Simulation summary

Fr₂Cu₂Cl₅ (space group Imma) was studied in r2SCAN+rVV10, where its unit cell volume equals 1021 Å³ and its number of formula units Z equals 4.
Within r2SCAN meta-GGA, Hf₄TlInC₂ (space group P6̄m2) is found to have a unit cell volume of 141.4 Å³ and a number of atoms in the cell of 8.
InAl3N4 (space group R3m) was studied in r2SCAN meta-GGA, where its unit cell volume (hexagonal axes, 24 atoms) equals 279.3 Å³ and its volume per atom equals 11.64 Å³.
fcc Mo was studied in DFT (PBE), where its unit cell volume (4 atoms) equals 64.04 Å³.
Within r2SCAN meta-GGA, MgAu₂GeS₄ (space group I4̄2m) is found to have a unit cell volume (16 atoms) of 352.0 Å³ and a volume per atom of 22.00 Å³.
Within DFT (PBEsol), TaNbS₅ (space group P2/m) is found to have a unit cell volume (14 atoms) of 334.1 Å³.
Ca₂PbBr₆ (space group P3̄1m) was studied in DFT (PBEsol), where its unit cell volume equals 297.3 Å³ and its number of atoms in the cell equals 9.
Mg2SeS (space group R-3m) was studied in HSE06 hybrid DFT, where its unit cell volume (hexagonal axes) equals 227.2 Å³ and its number of formula units Z equals 3.
Ca2Pd3Au (space group R-3m) was studied in DFT (PBEsol), where its unit cell volume (hexagonal axes) equals 340.0 Å³ and its number of atoms in the cell equals 18.
Within r2SCAN meta-GGA, SnHg₄S₅ (space group P3m1) is found to have a unit cell volume (20 atoms) of 549.3 Å³ and a volume per atom of 27.47 Å³.
Within DFT (PBEsol), K₂Sn₃Te₅ (space group C2/m) is found to have a unit cell volume of 715.1 Å³ and a number of atoms in the cell of 20.
ordered Hg₀.₅Zn₀.₅Se₀.₁₂₅S₀.₁₂₅Te₀.₇₅ (space group P1) was studied in DFT (PBEsol), where its unit cell volume (16 atoms) equals 468.6 Å³.
CaGeO₃ (space group R3̄c) was studied in PBE+D3(BJ), where its unit cell volume (hexagonal axes) equals 436.8 Å³ and its number of formula units Z equals 6.
Within vdW-DF-cx, BaCu₂Sn₂ (space group C2/m) is found to have a unit cell volume of 233.2 Å³ and a number of atoms in the cell of 10.
Within DFT (PBEsol), V₄W₅S (space group Cmcm) is found to have a unit cell volume of 570.0 Å³, a number of formula units Z of 4 and a volume per atom of 14.25 Å³.
Within r2SCAN meta-GGA, Lu3Pt5Be2Al4 (space group Immm) is found to have a unit cell volume of 452.2 Å³ and a number of atoms in the cell of 28.
Cr₄N (space group Cmmm) was studied in WC, where its unit cell volume (Z = 2) equals 102.5 Å³.
Within r2SCAN meta-GGA, Hf₃SiN (space group Cmcm) is found to have a unit cell volume (20 atoms) of 316.4 Å³ and a volume per atom of 15.82 Å³.
Hf₄RhZn₃ (space group P4/mmm) was studied in r2SCAN meta-GGA, where its unit cell volume equals 140.3 Å³ and its number of atoms in the cell equals 8.
Mg₃ZnO₄ (space group Pmmm) was studied in r2SCAN+rVV10, where its unit cell volume equals 74.48 Å³, its number of formula units Z equals 1 and its volume per atom equals 9.310 Å³.
Within DFT (PBEsol), gray tin (Sn) is found to have a unit cell volume (8 atoms) of 279.9 Å³.
Within MACE-MPA-0 (machine-learned potential), ordered Nb₀.₅Ta₀.₅N (space group P6̄m2) is found to have a unit cell volume (4 atoms) of 43.64 Å³.
LiCuPu₂O₈ (space group Cmmm) was studied in r2SCAN+U, where its unit cell volume equals 286.3 Å³, its number of formula units Z equals 2 and its volume per atom equals 11.93 Å³.
FeNbO₂F₄ (space group Pc) was studied in r2SCAN+U+rVV10, where its unit cell volume equals 840.3 Å³ and its number of formula units Z equals 8.
RuRhNi₃ (space group Cm) was studied in PET-OMat-S (machine-learned potential), where its unit cell volume (10 atoms) equals 120.5 Å³.
Li₆Mn₂ON₂S (space group Pc) was studied in PBE0, where its unit cell volume (Z = 2) equals 278.9 Å³ and its volume per atom equals 11.62 Å³.
AlNbO₄ (space group P4̄m2) was studied in AM05, where its unit cell volume equals 58.42 Å³, its number of formula units Z equals 1 and its volume per atom equals 9.737 Å³.
Within r2SCAN meta-GGA, NbO-type ReN is found to have a unit cell volume (Z = 3) of 65.88 Å³ and a volume per atom of 10.98 Å³.
Mo₄Fe₂C (space group Fd3̄m) was studied in DFT (PBE), where its unit cell volume (Z = 16) equals 1453 Å³ and its volume per atom equals 12.97 Å³.
Within r2SCAN meta-GGA, orthorhombic PtGe is found to have a unit cell volume of 131.3 Å³ and a number of atoms in the cell of 8.
Zn₉Te₂SeC₉ (space group P6̄2m) was studied in DFT (PBEsol), where its unit cell volume (Z = 1) equals 280.7 Å³.
Within HSEsol, Hg₂Mn₂S₃Te (space group Pm) is found to have a unit cell volume of 195.0 Å³ and a number of formula units Z of 1.